Simulation summary

- Ba2Pd6GeBi in C2/m, #12: r²SCAN hull distance 33 meV/atom, cohesive energy Ec 4.08 eV per atom, N(EF) 0.42 per eV per atom, bare electronic specific heat coefficient γ 9.8 mJ/(mol K²), mass density 8.42 g/cc, SOC-corrected formation energy -0.584 eV per atom
- VCr2Ir5 in Immm: r²SCAN hull distance 32 meV/atom, cohesive energy Ec 6.28 eV per atom, N(EF) 0.69 per eV per atom, bare electronic specific heat coefficient γ 13.04 mJ/(mol K²), mass density 16.87 g/cc, SOC-corrected formation energy -0.371 eV per atom
- TaVPd14 in P4/mmm, #123: r²SCAN hull distance 31 meV/atom, cohesive energy Ec 4.62 eV per atom, N(EF) 0.92 per eV per atom, bare electronic specific heat coefficient γ 34.6 mJ/(mol K²), mass density 11.98 g/cc, SOC-corrected formation energy -0.241 eV per atom
- LaCoCu in P21/c: r²SCAN hull distance 146 meV/atom, cohesive energy Ec 4.16 eV per atom, N(EF) 0.73 per eV per atom, bare electronic specific heat coefficient γ 5.13 mJ/(mol K²), mass density 7.59 g/cc
- Mg3ZrPd4 in P4/mmm, #123: r²SCAN hull distance 15 meV/atom, cohesive energy Ec 4.10 eV per atom, N(EF) 0.54 per eV per atom, bare electronic specific heat coefficient γ 10.24 mJ/(mol K²), mass density 7.47 g/cc
- Ca3YPd8 in R3m, #160: r²SCAN hull distance 29 meV/atom, cohesive energy Ec 4.33 eV per atom, N(EF) 0.68 per eV per atom, bare electronic specific heat coefficient γ 19.1 mJ/(mol K²), mass density 7.82 g/cc
- GeTeSe in Immm: r²SCAN+rVV10 hull distance 65 meV/atom, cohesive energy Ec 3.20 eV per atom, N(EF) 0.23 per eV per atom, bare electronic specific heat coefficient γ 1.62 mJ/(mol K²), mass density 5.15 g/cc, SOC-corrected formation energy -0.108 eV per atom [lab value: GeTeSe (α): density 5.6 g/cm³]
- La2Ni2InAl in Cm, #8: r²SCAN hull distance 17 meV/atom, cohesive energy Ec 4.40 eV per atom, N(EF) 0.49 per eV per atom, bare electronic specific heat coefficient γ 6.96 mJ/(mol K²), mass density 6.80 g/cc